Task: estimate the r²SCAN + SOC result for CaCl4InK [I4mm].
Answer: valence spin splitting 9 meV, conduction spin splitting 11 meV and conduction spin splitting coefficient α 0.12 eV Å

Task: estimate the r²SCAN + SOC result for F6Hg2OZn2 [Fd-3m].
Answer: valence spin splitting 0.00 meV, valence spin splitting coefficient α 0.00 eV Å, conduction spin splitting 0.00 meV and conduction spin splitting coefficient α 0.00 eV Å